Calculated properties

DFT (r2SCAN) run on Sr6Au3N (P2_1/c, No. 14) finished: energy above hull (E_hull) = 47 meV atom⁻¹, crystal binding energy relative to isolated atoms = 3.25 eV/atom, density of states at the Fermi level = 0.43 per eV per atom, band-structure Sommerfeld coefficient γ_band = 10.1 mJ/(mol K²), ρ_calc = 5.99 g cm⁻³, energy of formation including the spin-orbit interaction = -0.669 eV/atom